DFT results

| Formula | Space group | Functional | Remark | Result |
|---|---|---|---|---|
| orthorhombic Sc2 Si3 | Imm2, No. 44 | HSE06 | - | volume of the conventional unit cell 180.2 Å³; number of formula units Z 2 |
| MgHfRh2 | P4/mmm | r2SCAN | - | volume of the conventional unit cell (Z = 1) 64.16 Å³ |
| tetragonal Si7 Sn1 | I-42m, No. 121 | PBEsol | - | volume of the conventional unit cell 344.1 Å³; number of formula units Z 2; volume per atom 21.51 Å³ |
| monoclinic silver aluminate (AgAlO<sub>2</sub>) | C2/m, No. 12 | r2SCAN+D4 | - | volume of the conventional unit cell 82.53 Å³; number of formula units Z 2; volume per atom 10.32 Å³ |
| trigonal Al1 Ge1 H1 Pb1 | P3m1, No. 156 | PBE | - | volume of the conventional unit cell (4 atoms) 77.92 Å³ |
| rhombohedral sodium bismuth sulfide (NaBiS<sub>2</sub>) | R-3m, No. 166 | PBEsol | - | volume of the conventional unit cell (hexagonal axes) 281.1 Å³; number of formula units Z 3 |
| tetragonal Bi1 In1 S2 | P4/nmm, No. 129 | HSE06 | - | volume of the conventional unit cell (8 atoms) 217.2 Å³ |
| cubic tellurium (Te) | Pm-3m, No. 221 | PBEsol | - | volume of the conventional unit cell 31.33 Å³; number of atoms in the cell 1 |
| rhombohedral Sb2 Se1 Te2 | R3m, No. 160 | PBE+D3(BJ) | - | volume of the conventional unit cell (hexagonal axes, Z = 3) 443.1 Å³ |
| monoclinic Cu1 Li6 O10 | Cm, No. 8 | PBE | - | volume of the conventional unit cell 316.5 Å³; number of formula units Z 2; volume per atom 9.310 Å³ |
| orthorhombic Hf3 N8 Si3 | Imm2, No. 44 | PET-OMAD-S+D3(BJ) (machine-learned potential) | - | volume of the conventional unit cell 303.4 Å³; number of formula units Z 2 |
| Zr3MoRh2 | P4/mmm | PBEsol | - | volume of the conventional unit cell 104.8 Å³; number of formula units Z 1 |
| rhombohedral Cd3 Se2 Te3 Zn2 | R3m, No. 160 | PBEsol | - | volume of the conventional unit cell (hexagonal axes) 877.1 Å³; number of formula units Z 3; volume per atom 29.24 Å³ |
| CdIn2S4 | Fmm2 | PBEsol | - | volume of the conventional unit cell 695.4 Å³; number of atoms in the cell 28 |
| half-Heusler LuPtBi | F-43m, No. 216 | SevenNet-0 (machine-learned potential) | - | volume of the conventional unit cell (12 atoms) 297.1 Å³ |
| monoclinic Ag2 Cu1 F4 | C2/m, No. 12 | r2SCAN | - | volume of the conventional unit cell (Z = 2) 180.0 Å³ |
| tetragonal In1 Pt8 | I4/mmm, No. 139 | HSE06 | - | volume of the conventional unit cell 279.6 Å³; number of formula units Z 2 |
| monoclinic Ga1 In3 Se3 Te1 | Pm, No. 6 | PBEsol | doubtful: it relaxed to a cell whose proportions differ from the given one's by over 8% | volume of the conventional unit cell 207.4 Å³; number of formula units Z 1; volume per atom 25.93 Å³ |
| tetragonal As1 W1 | P4/nmm, No. 129 | r2SCAN-L | - | volume of the conventional unit cell (4 atoms) 64.06 Å³ |
| cubic Ni1 Pd1 Si1 | F-43m, No. 216 | PET-OMat-S (machine-learned potential) | - | volume of the conventional unit cell (12 atoms) 175.2 Å³; volume per atom 14.60 Å³ |
| Hf3TiO8 | I-42m | r2SCAN | - | volume of the conventional unit cell (24 atoms) 261.4 Å³ |
| monoclinic C2 Ge4 Si5 Ta1 | Pm, No. 6 | PET-MAD-S 1.6 (machine-learned potential) | - | volume of the conventional unit cell 195.8 Å³; number of atoms in the cell 12; volume per atom 16.32 Å³ |
| tetragonal nitrogen (N) | P4<sub>2</sub>/mnm, No. 136 | vdW-DF-C09 | - | volume of the conventional unit cell (4 atoms) 71.35 Å³ |
| monoclinic O8 P2 Rh1 Ru1 | C2/m, No. 12 | r2SCAN | - | volume of the conventional unit cell 258.7 Å³; number of formula units Z 2 |